Computed values

When O6 Pu1 Sr3 (R-3, #148) is calculated with r²SCAN, the total magnetic moment per atom is 0.2 Bohr magnetons per atom.
We ran r²SCAN on As4 Cu1 Mn1 Zr3 (P63mc, #186) and found that its total magnetic moment per atom is 0.0 Bohr magnetons per atom.